Simulation summary

| Formula | Symmetry | Method | Result |
|---|---|---|---|
| CsNaTeBr4Cl2 | C2, no. 5 | HSE12 | elastic Debye temperature 97.22 K |
| cubic HoTl(110)/tetragonal SnO2(100) interface | - | r2SCAN+rVV10 | shortest distance across 2.03 Å; interface dipole -1.94 eV |
| LaPdGa2Si | Imm2, no. 44 | HSE06 | computed band gap 0.0 eV |
| HfCuGa5 | P4/mmm, no. 123 | r2SCAN | interband ε2 (3 eV) 18; interband ε2 (5 eV) 8.6 |
| laitakarite (Bi4Se3) | - | optB86b-vdW | density 8.34 g/cm³; states at Fermi level 0.06 per eV per atom |
| CaZrGe2O7 | C2, no. 5 | r2SCAN | nearest neighbours (Ge–O) 1.73 Å; nearest neighbours (Zr–O) 2.07 Å; nearest neighbours (Ca–O) 2.28 Å |
| YNiSn | Pnma, no. 62 | r2SCAN | mean interband ε2 from 800 to 2500 nm 19 |
| Mg2MoPd9 | P4/mmm, no. 123 | r2SCAN | absorption of a small sphere in water (400 to 700 nm) 12 μm²/μm³; absorption of a small sphere in water (700 to 1350 nm) 3.1 μm²/μm³ |
| Ti2VC3 | Immm, no. 71 | r2SCAN | absorption of a small sphere in water (400 to 700 nm) 9.5 μm²/μm³; absorption of a small sphere in water (700 to 1350 nm) 6.7 μm²/μm³ |
| C8H12Cl4N4Sn | P2_1/c, no. 14 | r2SCAN+rVV10 | energy of formation -0.2 eV per atom |
| ZrNbB4 | P6/mmm, no. 191 | r2SCAN | resistivity at 300 K 7 μΩ cm |
| Fe3CoSi8 | C2/m, no. 12 | r2SCAN | energy of formation -0.3 eV per atom |